TaWAu (P4/nmm, no. 129) by PET-OMAD-S (machine-learned potential) => unit cell volume (6 atoms) 99.60 Å³